{"formula": "Pb3TlSe3S", "sg": "Pm-3m", "xc": "PBEsol", "logarithmic mean energy of the phonons that couple [meV]": 7.2, "London penetration depth without defects [nm]": 122, "coherence length without defects [nm]": 63, "spread of the superconducting gap over the Fermi surface [%]": 112, "product of λ and the phonons' mean square energy [meV²]": 67}
{"formula": "BeCu3Li2", "sg": "R-3m", "xc": "PBEsol", "logarithmic mean energy of the phonons that couple [meV]": 20.9, "product of λ and the phonons' mean square energy [meV²]": 265}
{"formula": "Heusler AlZrCu2", "sg": "Fm-3m", "xc": "PBEsol", "logarithmic mean energy of the phonons that couple [meV]": 12.3, "London penetration depth without defects [nm]": 43, "coherence length without defects [nm]": 5388, "product of λ and the phonons' mean square energy [meV²]": 107}
{"formula": "Ag5AlO2", "sg": "P-3m1", "xc": "PBEsol", "logarithmic mean energy of the phonons that couple [meV]": 14.6, "product of λ and the phonons' mean square energy [meV²]": 69}
{"formula": "ScTe", "sg": "P4/nmm", "xc": "PBEsol", "logarithmic mean energy of the phonons that couple [meV]": 11.5, "London penetration depth without defects [nm]": 64, "coherence length without defects [nm]": 1314, "product of λ and the phonons' mean square energy [meV²]": 98}
{"formula": "C15 Pt2Y", "xc": "PBEsol", "logarithmic mean energy of the phonons that couple [meV]": 5.8, "London penetration depth without defects [nm]": 67, "coherence length without defects [nm]": 485, "spread of the superconducting gap over the Fermi surface [%]": 102, "product of λ and the phonons' mean square energy [meV²]": 57}
{"formula": "NiLaSi", "sg": "I41md", "xc": "PBEsol", "logarithmic mean energy of the phonons that couple [meV]": 13.8, "London penetration depth without defects [nm]": 96, "coherence length without defects [nm]": 65, "spread of the superconducting gap over the Fermi surface [%]": 31, "product of λ and the phonons' mean square energy [meV²]": 228}
{"formula": "B2 BeRh", "xc": "PBEsol", "logarithmic mean energy of the phonons that couple [meV]": 22.7, "London penetration depth without defects [nm]": 26, "coherence length without defects [nm]": 3753, "product of λ and the phonons' mean square energy [meV²]": 314}
{"formula": "HgPdBa", "sg": "P-6m2", "xc": "PBEsol", "logarithmic mean energy of the phonons that couple [meV]": 5.4, "product of λ and the phonons' mean square energy [meV²]": 19}
{"formula": "L12 AlZr3", "xc": "PBEsol", "logarithmic mean energy of the phonons that couple [meV]": 16.7, "London penetration depth without defects [nm]": 62, "coherence length without defects [nm]": 1106, "product of λ and the phonons' mean square energy [meV²]": 133}
{"formula": "InNbZr2", "sg": "P4/mmm", "xc": "PBEsol", "logarithmic mean energy of the phonons that couple [meV]": 12.2, "London penetration depth without defects [nm]": 60, "coherence length without defects [nm]": 72, "spread of the superconducting gap over the Fermi surface [%]": 41, "product of λ and the phonons' mean square energy [meV²]": 160}
{"formula": "ZrNbC2", "sg": "P63/mmc", "xc": "PBEsol", "logarithmic mean energy of the phonons that couple [meV]": 31.5, "London penetration depth without defects [nm]": 74, "coherence length without defects [nm]": 7, "spread of the superconducting gap over the Fermi surface [%]": 19, "product of λ and the phonons' mean square energy [meV²]": 2165}
{"formula": "AlAgLi2", "sg": "F-43m", "xc": "PBEsol", "logarithmic mean energy of the phonons that couple [meV]": 19.6, "product of λ and the phonons' mean square energy [meV²]": 263}
{"formula": "V3Re4Si", "sg": "R-3m", "xc": "PBEsol", "logarithmic mean energy of the phonons that couple [meV]": 21.4, "London penetration depth without defects [nm]": 55, "coherence length without defects [nm]": 256, "spread of the superconducting gap over the Fermi surface [%]": 52, "product of λ and the phonons' mean square energy [meV²]": 315}
{"formula": "YRh6Si4", "sg": "P-6m2", "xc": "PBEsol", "logarithmic mean energy of the phonons that couple [meV]": 21.2, "product of λ and the phonons' mean square energy [meV²]": 157}
{"formula": "Li2AgSi", "sg": "F-43m", "xc": "PBEsol", "logarithmic mean energy of the phonons that couple [meV]": 20.7, "product of λ and the phonons' mean square energy [meV²]": 276}
{"formula": "TlInPb2", "sg": "R-3m", "xc": "PBEsol", "logarithmic mean energy of the phonons that couple [meV]": 5.2, "London penetration depth without defects [nm]": 37, "coherence length without defects [nm]": 222, "spread of the superconducting gap over the Fermi surface [%]": 33, "product of λ and the phonons' mean square energy [meV²]": 38}
{"formula": "YGe", "sg": "Pnma", "xc": "PBEsol", "logarithmic mean energy of the phonons that couple [meV]": 17.4, "product of λ and the phonons' mean square energy [meV²]": 97}
{"formula": "BiTl2Na", "sg": "P4/mmm", "xc": "PBEsol", "logarithmic mean energy of the phonons that couple [meV]": 4.5, "London penetration depth without defects [nm]": 43, "coherence length without defects [nm]": 115, "spread of the superconducting gap over the Fermi surface [%]": 40, "product of λ and the phonons' mean square energy [meV²]": 39}
{"formula": "Be2AuCu", "sg": "Fm-3m", "xc": "PBEsol", "logarithmic mean energy of the phonons that couple [meV]": 17.0, "London penetration depth without defects [nm]": 26, "coherence length without defects [nm]": 1281, "product of λ and the phonons' mean square energy [meV²]": 418}
{"formula": "PdH", "sg": "P42/mmc", "xc": "PBEsol", "logarithmic mean energy of the phonons that couple [meV]": 19.6, "London penetration depth without defects [nm]": 42, "coherence length without defects [nm]": 838, "spread of the superconducting gap over the Fermi surface [%]": 87, "product of λ and the phonons' mean square energy [meV²]": 2211}
{"formula": "Ti2CaN3", "sg": "P-3m1", "xc": "PBEsol", "logarithmic mean energy of the phonons that couple [meV]": 33.0, "London penetration depth without defects [nm]": 63, "coherence length without defects [nm]": 55, "spread of the superconducting gap over the Fermi surface [%]": 27, "product of λ and the phonons' mean square energy [meV²]": 1048}
{"formula": "CaAu5", "sg": "F-43m", "xc": "PBEsol", "logarithmic mean energy of the phonons that couple [meV]": 5.2, "London penetration depth without defects [nm]": 53, "coherence length without defects [nm]": 4410, "product of λ and the phonons' mean square energy [meV²]": 24}
{"formula": "Pd2SrAs2", "sg": "I4/mmm", "xc": "PBEsol", "logarithmic mean energy of the phonons that couple [meV]": 7.7, "London penetration depth without defects [nm]": 52, "coherence length without defects [nm]": 346, "spread of the superconducting gap over the Fermi surface [%]": 76, "product of λ and the phonons' mean square energy [meV²]": 91}